## rubidium vanadyl phosphate (P2₁2₁2₁)
r2SCAN+U results
number of electrons in occupied 2p states per O atom: 4.9
occupied O 2p band center relative to the valence band maximum: -3.94 eV

## MgY₂F₈ (C2/m), holes
r2SCAN with spin–orbit coupling results
remark: The holes are so heavy that they may hop rather than move in bands, which the calculation assumes
S at carrier concentration 1e+18 cm⁻³ and T = 600 K: 847 μV/K
S at carrier concentration 1e+19 cm⁻³ and T = 600 K: 649 μV/K
S at carrier concentration 1e+20 cm⁻³ and T = 600 K: 450 μV/K
S at carrier concentration 1e+21 cm⁻³ and T = 600 K: 250 μV/K

## strontium gallate (Pnma)
r2SCAN meta-GGA results
G-modulus: 89 GPa
elastic modulus (E): 228 GPa

## bcc platinum
optB88-vdW results
remark: doubtful: the cell is unstable against strain in DFT
c11: 179.8 GPa
c12: 264.5 GPa
c44: 142.8 GPa

## InNb₆Sb (Pm3̄)
r2SCAN meta-GGA results
saturation magnetisation μ_0M_s: 0.047 T
spin polarization of the density of states at the Fermi level: -4 %

## TiTl₂Br₂F₄ (I4/mmm)
r2SCAN meta-GGA results
formation energy: -2.4 eV per atom

## InIr₂Ti(110) surface (P4/mmm), 4.2 Å thick film
r2SCAN+rVV10 results
specific surface energy: 2.2 J m⁻²

## Fm-3m La(111) on P6422 TaSi2(0001)
r2SCAN+rVV10 results
work of interfacial separation: 3.09 J m⁻²
shortest distance across the interface: 2.74 Å
contact potential across the interface: -0.90 eV